Calculated properties

r2SCAN gives monoclinic lanthanum orthoniobate in P2/c a mean Nb-site bond distance (CN = 6) of 2.043 Å.